Calculated properties

Compound, Space group, Functional, Result
V2Ca2SrO8, "R-3, No. 148", r²SCAN, per-axis rms displacement of Sr atoms from equilibrium at 298 K 0.128 Å; per-axis rms displacement of Ca atoms from equilibrium at 298 K 0.092 Å; per-axis rms displacement of V atoms from equilibrium at 298 K 0.075 Å; per-axis rms displacement of O atoms from equilibrium at 298 K 0.112 Å
GaCaF5, "C2/c, No. 15", r²SCAN, per-axis rms displacement of Ca atoms from equilibrium at 298 K 0.086 Å; per-axis rms displacement of Ga atoms from equilibrium at 298 K 0.077 Å; per-axis rms displacement of F atoms from equilibrium at 298 K 0.139 Å